Calculated properties

[DFT-PBEsol] CuAg (space group No. 164): lowest optical phonon at the zone centre (negative if imaginary) = 54.06 cm⁻¹, resistivity from phonons at 300 K (in the basal plane) = 3.152 μΩ cm, resistivity from phonons at 300 K (along c) = 3.126 μΩ cm, electron-phonon coupling constant λ = 0.203, electrons' mean free path at 300 K = 26.03 nm